Calculated properties

tetragonal CoInRuV in P4mm by PET-OMat-S (machine-learned potential) => unit cell volume (4 atoms) 58.15 Å³
orthorhombic GaNi$_4$Sc in Cmmm by DFT-r2SCAN => unit cell volume (12 atoms) 156.0 Å³
CaZnAsH in R-3m by DFT-PBEsol => unit cell volume (hexagonal axes, 24 atoms) 417.0 Å³
monoclinic Bi$_2$Ge$_3$Se$_6$ in P2$_1$ by r2SCAN+D4 => unit cell volume 591.1 Å³, number of formula units Z 2, volume per atom 26.87 Å³
rhombohedral ILiO$_2$Sr$_2$ in R-3m by DFT-PBEsol => unit cell volume (hexagonal axes, 18 atoms) 416.3 Å³
NpOBr in P4/nmm by rev-vdW-DF2 => unit cell volume (Z = 2) 116.1 Å³, volume per atom 19.35 Å³
ScTe in P63/mmc by MACE-MPA-0 (machine-learned potential) => unit cell volume (8 atoms) 203.7 Å³
orthorhombic O$_3$Sb$_2$ in Iba2 by DFT (LDA) => unit cell volume (20 atoms) 305.6 Å³
monoclinic B$_3$EuMo in P2$_1$/m by PBE+U => unit cell volume (Z = 2) 120.1 Å³, volume per atom 12.01 Å³
orthorhombic O in Cmcm by PET-OMat-S+D3(BJ) (machine-learned potential) (remark: doubtful: it relaxed to a cell whose proportions differ from the given one's by over 8%) => unit cell volume 104.9 Å³, number of atoms in the cell 8, volume per atom 13.12 Å³
LiTiIr2 in Fm-3m by DFT-r2SCAN => unit cell volume 215.4 Å³, number of formula units Z 4
MoTaNbC3 in P4mm by PET-OMat-S (machine-learned potential) => unit cell volume 132.4 Å³, number of formula units Z 2
trigonal Al$_3$CoIrNi in P3m1 by DFT-PBEsol => unit cell volume (6 atoms) 73.59 Å³, volume per atom 12.27 Å³
orthorhombic AsGaSZn in Pmm2 by DFT-r2SCAN => unit cell volume (Z = 1) 85.40 Å³
monoclinic GaLiN$_2$Sr in P2$_1$/c by r2SCAN+rVV10 => unit cell volume 258.8 Å³, number of formula units Z 4, volume per atom 12.94 Å³
W2S3Se in P-6m2 by rev-vdW-DF2 => unit cell volume 223.4 Å³, number of formula units Z 2
rhombohedral Ag$_3$Bi$_6$Ni$_2$Pt in R-3 by DFT-PBEsol => unit cell volume (hexagonal axes) 812.8 Å³, number of atoms in the cell 36
cubic RuTa$_2$W in F-43m by DFT-PBEsol => unit cell volume (Z = 4) 254.6 Å³
cubic In$_3$Tm in Pm-3m by PET-OMat (a learned potential that was trained on PBE), at its own relaxed structure and not DFT's => unit cell volume (Z = 1) 99.28 Å³
rhombohedral LaS$_2$Sc in R-3m by DFT-r2SCAN => unit cell volume (hexagonal axes, 12 atoms) 255.8 Å³
Sr2ScIrSb2 in P-4m2 by r2SCAN+rVV10 => unit cell volume (6 atoms) 159.3 Å³
triclinic Cu$_8$MgO$_{16}$Y$_3$ in P1 by r2SCAN+U => unit cell volume (28 atoms) 296.5 Å³, volume per atom 10.59 Å³
tetragonal AlLa$_2$O$_6$Sc in I4/m by MACE-MPA-0+D3(BJ) (machine-learned potential) => unit cell volume (Z = 2) 239.4 Å³
Sc2TiGeN in P4/mmm by PET-OMat-S (machine-learned potential) => unit cell volume (Z = 1) 78.88 Å³
LaGaN2 in I-42d by DFT-r2SCAN => unit cell volume (Z = 4) 232.2 Å³, volume per atom 14.51 Å³
monoclinic Cl$_5$O$_{24}$W$_9$ in P2 by DFT-r2SCAN => unit cell volume (Z = 2) 1670 Å³, volume per atom 21.98 Å³
rhombohedral Al$_5$As$_4$Sb in R3m by GFN1-xTB (tight binding) => unit cell volume (hexagonal axes) 671.7 Å³, number of formula units Z 3
tetragonal CuIr in I4$_1$/amd by DFT (LDA) => unit cell volume 101.1 Å³, number of atoms in the cell 8, volume per atom 12.64 Å³
tetragonal Ag$_3$AuGa$_4$Sr$_2$ in P-4m2 by DFT-r2SCAN => unit cell volume 217.1 Å³, number of formula units Z 1
rhombohedral MgSe$_2$Te$_3$Zn$_4$ in R3m by DFT-PBEsol => unit cell volume (hexagonal axes) 797.3 Å³, number of formula units Z 3
orthorhombic Ag$_2$AsCd$_2$O$_8$P in Amm2 by MACE-MPA-0 (machine-learned potential) => unit cell volume 382.8 Å³, number of formula units Z 2, volume per atom 13.67 Å³
rhombohedral Co$_3$Ge$_2$ in R-3m by DFT-PBEsol => unit cell volume (hexagonal axes, Z = 6) 372.1 Å³, volume per atom 12.40 Å³